Simulation summary

Calculations on the copper nickel iron fluoride CuNiFeF$_6$ (P4$_2$nm, tetragonal) with r2SCAN+U yield a shear elastic modulus of 29.3 GPa, a Young's modulus of elasticity of 81.3 GPa, a Poisson coefficient of 0.39, a density of 4.70 g cm⁻³, a B of 119 GPa and an A^U of 3.2.
Calculations on the strontium copper oxide SrCu$_{10}$O$_6$ (Aea2, orthorhombic) with r2SCAN+U yield a shear elastic modulus of 10 GPa and a Young's modulus of elasticity of 29 GPa.